Calculated properties

Crystal & Space group & Theory & Volume of the conventional unit cell [Å³] & Number of formula units Z & Volume per atom [Å³] \\
\hline
cubic Pb₂ZrTaO₆ & Fm3̄m, cubic & DFT (PBEsol) & 549.5 & 4 & 13.74 \\